DFT results

Task: estimate the r2SCAN+U result for RbPb2CeCl8 (space group P2/m).
Answer: energy offset ΔE to the next same-spin valence band 1.28 eV and absolute VBM↑–VBM↓ separation 1.28 eV